First-principles data

ZrNi4Zn in No. 216; DFT (r2SCAN); net magnetic moment: 0.00 μB per formula unit
ZrMnP in No. 11; DFT (r2SCAN); total spin moment: 0.76 μB/formula unit
MnRhZn6 in No. 225; DFT (r2SCAN) (remark: other calculations of this phase find no net moment); net moment: 2.94 μB/formula unit
Ca3MgRu2Si2 in No. 129; r2SCAN+rVV10; magnetic moment: 0.00 μB per formula unit
K2ReF7 in No. 15; DFT (r2SCAN); total magnetic moment: 0.00 μB/formula unit
Cs2LuInCl6 in I4/m; r2SCAN+rVV10; total spin moment: 0.00 μB per formula unit
CuZr in No. 221; RPBE (remark: doubtful); total magnetic moment: 0.00 μB/formula unit
Mg2Si5N8 in No. 9; DFT (r2SCAN); net moment per formula unit: 0.00 μB
Na3MgHP2O8 in No. 2; DFT (r2SCAN); magnetic moment: 0.00 μB per formula unit
Ti2ZnAl in No. 123; DFT (r2SCAN); net magnetic moment: 0.00 μB per formula unit
Mg3NF3 in No. 221; DFT (PBE); total spin moment: 0.00 μB/formula unit
CoNi2 in P-3m1; PBEsol+SOC; magnetic moment per formula unit: 2.96 μB
anti-Ruddlesden-Popper Ba4Sb2O; r2SCAN+rVV10; magnetic moment: 0.00 μB per formula unit
LiAuSn in No. 216; DFT (r2SCAN); magnetic moment per formula unit: 0.00 μB
Mn4Al9 in No. 42; DFT (r2SCAN); total magnetization: 0.00 μB per formula unit
TiCoPtZn in No. 216; HSEsol (remark: not the ground state); net moment per formula unit: 1.0 μB